compound	method	remark	valence offset (film less substrate) [eV]	conduction offset (film less substrate) [eV]
Nd$_2$S$_3$(100) [Pnma]/Ge(100) [Fd$\bar{3}$m] heterointerface	r2SCAN+rVV10 with HSE06 band edges	4f levels left out	-1.70	-0.944